Mn-Fe-Pt-Ni compound MnFe3PtNi3 (space group Imm2, no. 44) | PET-OMat-S (machine-learned potential) | unit cell volume 191.9 Å³ | number of atoms in the cell 16
muriate of potash | B3LYP | volume of the unit cell 262.0 Å³ | number of formula units Z 4